Calculated properties

| Crystal | Space group | Case | Functional | Remark | Result | expt. |
|---|---|---|---|---|---|---|
| yttrium scandium sulfide Y3ScS8 | No. 1 | - | PBEsol | - | mh* (harmonic average over directions) 0.920 m_e; Voigt–Reuss–Hill shear modulus 31.54 GPa; Hill Young's modulus EH 83.46 GPa; highest Γ-point phonon frequency of the simulation cell 502.3 cm-1; YS2–ScS2 mixing energy (C2/m endmembers as reference) 10.13 meV per atom; Hill-averaged Poisson ratio 0.323 | - |
| MgCd4Te2S3 | No. 8 | - | r²SCAN+D3(BJ) | - | mh* (harmonic average over directions) 0.383 m_e | - |
| CsNbO3 | R3m | - | LDA | doubtful | mh* (harmonic average over directions) 1.684 m_e | - |
| PbHg4SeTe4 | No. 44 | - | PBEsol | - | mh* (harmonic average over directions) 2.183 m_e | - |
| copper bismuth aluminum selenide Cu2BiAlSe4 | No. 121 | - | r2SCAN | - | mh* (harmonic average over directions) 0.560 m_e | - |
| Be2SnGePAs3 | P1 | at 0.5 GPa | r2SCAN | - | mh* (harmonic average over directions) 0.219 m_e | - |
| Cd5S2Te3 | I-4m2 | - | PBEsol | - | mh* (harmonic average over directions) 0.159 m_e; Voigt–Reuss–Hill shear modulus 14.89 GPa; Hill Young's modulus EH 40.47 GPa; elastic stiffness c11 74.97 GPa; elastic stiffness c12 30.56 GPa | - |
| In4Si3GeO14 | No. 166 | - | PBEsol | - | mh* (harmonic average over directions) 3.048 m_e; median optical transition energy 9.656 eV | - |
| anti-Ruddlesden-Popper Sr4Sb2O | No. 139 | - | WC | - | mh* (harmonic average over directions) 0.265 m_e | - |
| niobium molybdenum oxide Nb2Mo2O11 | No. 166 | two-dimensional crystal, 1L | PBEsol | doubtful | mh* (harmonic average over directions) 1.490 m_e | - |
| calcium tin telluride CaSn2Te3 | No. 164 | - | r²SCAN+rVV10 | - | mh* (harmonic average over directions) 0.117 m_e | - |
| Mo2Se3Te | No. 187 | - | r²SCAN+D3(BJ) | - | mh* (harmonic average over directions) 0.839 m_e; Voigt–Reuss–Hill shear modulus 34.92 GPa; Hill Young's modulus EH 84.61 GPa; elastic stiffness c11 172.2 GPa; elastic stiffness c12 41.36 GPa | - |
| barium strontium rhodium hydride BaSrRhH5 | No. 44 | - | EV93 | - | mh* (harmonic average over directions) 5.250 m_e | - |
| orthorhombic Bi2Se3 | Pnma | -0.75% biaxial strain in the (001) plane | r2SCAN | - | mh* (harmonic average over directions) 0.584 m_e; strain-induced change in total energy 0.574 meV per atom; average of the two in-plane principal stresses (tension taken as positive) -0.384 GPa | unstrained Bi2Se3 (R-3m): hole mass 0.12 m_e |
| Li3La3Pd2PtSi3 | No. 44 | fixed Li3Sc3Pd2PtSi3 cell | revTPSS | doubtful | mh* (harmonic average over directions) 0.482 m_e | - |
| LiYOS | P4/nmm | - | mTASK | - | mh* (harmonic average over directions) 0.767 m_e | - |